{"formula": "orthorhombic RhSn2", "sg": "No. 62", "case": "[001], [100] shear strain component = +5.4%", "xc": "DFT-PBEsol", "computed energy gap [eV]": 0.00, "measured": "unstrained RhSn2 (C16, I4/mcm): band gap = 0 eV (a metal, no gap)"}
{"formula": "Zr3Bi2", "sg": "R-3m", "case": "on the lattice of Ti3Bi2", "xc": "DFT-HSE06", "computed energy gap [eV]": 0.00}
{"formula": "TiMo3S6Te2", "sg": "P3m1", "case": "+1.5% biaxial strain in the (0001) plane", "xc": "DFT-r2SCAN", "computed energy gap [eV]": 0.00}
{"formula": "orthorhombic V2IrRh5", "sg": "No. 38", "xc": "DFT-r2SCAN", "computed energy gap [eV]": 0.00}
{"formula": "tetragonal PtSO4", "sg": "No. 82", "xc": "DFT-r2SCAN", "computed energy gap [eV]": 1.93}
{"formula": "Na2BaSnO4", "sg": "I-42m", "xc": "DFT-HSE06", "computed energy gap [eV]": 4.20}
{"formula": "RaAc11Sb4Te8", "sg": "P-3m1", "xc": "r2SCAN+rVV10", "computed energy gap [eV]": 0.00}
{"formula": "Cu2CdIn2Se3S2", "sg": "Cm", "xc": "GW (G0W0@HSE06)", "computed energy gap [eV]": 0.76}
{"formula": "Y4Ag4Se3STe4", "sg": "Pm", "case": "+3.6% shear strain between [001] and [010]", "xc": "DFT-PBEsol", "computed energy gap [eV]": 1.38}
{"formula": "monoclinic B5P2AsSb2", "sg": "No. 5", "xc": "DFT-PBEsol", "computed energy gap [eV]": 0.98}
{"formula": "orthorhombic MgZnZrO4", "sg": "No. 74", "xc": "DFT-HSE06", "computed energy gap [eV]": 4.91}
{"formula": "α-PbO2", "sg": "Pbcn", "case": "+2.4% shear strain between [001] and [100]", "xc": "DFT-HSE06", "computed energy gap [eV]": 0.37, "measured": "unstrained PbO2 (β, P42/mnm): optical gap = 1.7 eV"}
{"formula": "trigonal BaSrAl2Ga2O8", "sg": "No. 147", "case": "(0001) in-plane biaxial strain of +0.5%", "xc": "DFT-HSE06", "computed energy gap [eV]": 5.35}
{"formula": "Sc2W7", "sg": "I4/mmm", "xc": "DFT-r2SCAN", "computed energy gap [eV]": 0.00}
{"formula": "orthorhombic Li2MgI4", "sg": "No. 65", "xc": "DFT-HSE06", "computed energy gap [eV]": 4.39}
{"formula": "Ce2PuTaN6", "sg": "P21/c", "xc": "DFT-HSE06", "computed energy gap [eV]": 1.59}